Computed values

zinc-blende ZnS (space group F-43m) was studied in TM, where its ΔE relative to P63mc equals -1.46 meV atom⁻¹.